Computed values

1. rhombohedral CdHg3S2Te2 (R3m): Stillinger-Weber (force field) unit-cell volume (hexagonal axes) 698.5 Å³, number of formula units Z 3
2. monoclinic Co2In2SnSb (Cm): PET-OMat-S (machine-learned potential) conventional cell volume (Z = 2) 238.8 Å³, volume per atom 19.90 Å³